r2SCAN predicts that Al₃Pd₂Yb in P6/mmm has an elastic constant (C11) of 179 GPa, an elastic constant (C12) of 71.3 GPa, an elastic constant (C13) of 77.4 GPa, an elastic constant (C33) of 207 GPa and an elastic constant (C44) of 59.8 GPa.

r2SCAN+rVV10 predicts that SrMn2Sb2 in P-3m1 has a hole mass (in the ab plane) of 0.31 m_e and a hole mass (along c) of 1.4 m_e.

r2SCAN predicts that K₂InSi₄O₁₁H in P2₁/m has a distance to the next valence band of 0.00 eV.

r2SCAN+rVV10 predicts that C₈H₇BrO₃ in P2₁/c has a nearest neighbours (H–O) of 0.99 Å, a nearest neighbours (C–H) of 1.08 Å, a nearest neighbours (C–O) of 1.23 Å, a nearest neighbours (C–C) of 1.38 Å and a nearest neighbours (C–Br) of 1.89 Å.

HSE06 + SOC gives electron carriers in BiCa₄SbO in I4mm a highest power factor over relaxation time (300 K) of 4.3 ×10¹⁰ W/(m K² s), a highest power factor over relaxation time (600 K) of 15 ×10¹⁰ W/(m K² s) and a highest power factor over relaxation time (900 K) of 30 ×10¹⁰ W/(m K² s).

r2SCAN+rVV10 gives NpCrSe₄ in P2/m a net moment of 0.00 μB per atom.

r2SCAN predicts that BiPdCa in Pnma has a mean interband ε2 from 800 to 2500 nm of 18.

r2SCAN shifted to the HSE06 gap gives strontium niobium oxynitride in Ima2 a refractive index at long wavelengths of 2.73, an electronic permittivity of 7.46, a refractive index at 589 nm of 2.73, a birefringence at long wavelengths of 0.822, a birefringence at 589 nm of 0.555 and an onset of direct absorption at 1 per μm of 1.38 eV.